Calculated properties

r²SCAN run on ZrCu2P2 [P-3m1, trigonal] finished: conventional cell volume = 77.00 Å³, number of formula units Z = 1